First-principles data

Calculations on intermetallic MnFePd5Cd (space group P4/mmm) with r2SCAN yield a unit-cell volume (8 atoms) of 121.1 Å³ and a volume per atom of 15.14 Å³.
With SCAN+rVV10, we obtain for rubidium gold iodide (Rb2AuI) (space group Fm-3m) a unit-cell volume (Z = 4) of 603.8 Å³.
Calculations on CaPd(BO3)2 (space group R-3) with r2SCAN yield a unit-cell volume (hexagonal axes, Z = 3) of 316.5 Å³.
Calculations on β-WSi2 with PBE yield a unit-cell volume (9 atoms) of 122.0 Å³.
With HSE06, we obtain for La2Ni2AsP (space group Amm2) a unit-cell volume of 236.0 Å³ and a number of formula units Z of 2.
Calculations on SrMoAsO6 (space group P312) with vdW-DF2 yield a unit-cell volume (9 atoms) of 131.9 Å³ and a volume per atom of 14.65 Å³.
With r²SCAN+rVV10, we obtain for calcium copper phosphide (CaCu4P2) (space group R-3m) a unit-cell volume (hexagonal axes, Z = 3) of 305.1 Å³.
With PBEsol, we obtain for strontium phosphide (SrP4) (space group P2_1/c) a unit-cell volume of 247.4 Å³ and a number of formula units Z of 2.